r2SCANh gives Bi(N3)3 (bismuth triazide) (P-1, no. 2) a unit cell volume (20 atoms) of 284.6 Å³ and a volume per atom of 14.23 Å³.
r2SCAN+rVV10 gives MgCd2Zn3S3Se3 (P31m, no. 157) a volume of the conventional unit cell of 278.5 Å³, a number of formula units Z of 1 and a volume per atom of 23.21 Å³.
PBEsol gives Hf3Zr2TiN6 (C2/m) a conventional cell volume of 269.3 Å³ and a number of atoms in the cell of 24.
mBEEF gives CuInSiO4 (Imma, no. 74) a unit cell volume of 312.5 Å³, a number of atoms in the cell of 28 and a volume per atom of 11.16 Å³.
r2SCAN gives AgCd (Pmma, no. 51) a volume of the conventional unit cell (Z = 2) of 74.92 Å³ and a volume per atom of 18.73 Å³.
PET-OMat-S (machine-learned potential) predicts that Nb10FeCo (I4/mmm, no. 139) has a unit cell volume of 409.8 Å³ and a number of atoms in the cell of 24.
PBEsol gives Ni5S (C2/m, no. 12) a cell volume of 126.3 Å³ and a number of formula units Z of 2.
PBEsol predicts that Ti2Mn2Co2AlGe (P-4m2, no. 115) has a conventional cell volume of 95.77 Å³, a number of atoms in the cell of 8 and a volume per atom of 11.97 Å³.
LDA gives Mn2InGa2 (Cmmm) (remark: not the ground state) a cell volume V (Z = 2) of 150.1 Å³.
PBEsol predicts that WPt5 (Cmmm) has a cell volume of 180.9 Å³ and a number of formula units Z of 2.
r2SCAN+U gives Li2CoCrO4 (R-3m, no. 166) a unit cell volume (hexagonal axes, 24 atoms) of 199.7 Å³.
r2SCAN+rVV10 predicts that Pa6P2Te3S (C2/m, no. 12) has a unit-cell volume of 595.7 Å³, a number of formula units Z of 2 and a volume per atom of 24.82 Å³.
r2SCAN gives LaNb2N3 (Immm) a unit-cell volume (Z = 2) of 158.0 Å³.
PBEsol predicts that ordered Ta0.25Nb0.75O2 (Cmmm, no. 65) has a unit cell volume of 279.9 Å³ and a number of atoms in the cell of 24.
PBEsol gives Pb4SnS2Se3 (R-3m, no. 166) a unit-cell volume (hexagonal axes) of 806.3 Å³ and a number of atoms in the cell of 30.
MACE-MPA-0 (machine-learned potential) gives Ge2Bi2Te5 (Cm, no. 8) a unit cell volume (18 atoms) of 607.4 Å³ and a volume per atom of 33.74 Å³.
r2SCAN+rVV10 gives RbBiCl3F (Pmma, no. 51) a conventional cell volume (Z = 2) of 330.4 Å³ and a volume per atom of 27.53 Å³.
r2SCAN+rVV10 gives Ca4PBr5 (C2/m, no. 12) a unit cell volume of 597.4 Å³ and a number of formula units Z of 2.
r2SCAN predicts that Np2Zr3Si4 (P21/c) has a cell volume (18 atoms) of 367.9 Å³.
r2SCAN+rVV10 predicts that C29H35NO6 (P1) has a unit cell volume of 629.1 Å³ and a number of atoms in the cell of 71.
LDA gives ordered Hg0.5Zn0.5S (Cm, no. 8) a cell volume (16 atoms) of 346.6 Å³ and a volume per atom of 21.66 Å³.
MACE-MPA-0 (machine-learned potential) predicts that NdRu3Si2 (P6/mmm, no. 191) has a volume of the conventional unit cell (Z = 1) of 100.8 Å³.
r2SCAN gives Hf2TiN3 (P63/mmc) a volume of the conventional unit cell of 132.8 Å³ and a number of atoms in the cell of 12.
PBEsol gives MoWIr4Al2 (P4/mmm, no. 123) a unit cell volume of 112.2 Å³ and a number of formula units Z of 1.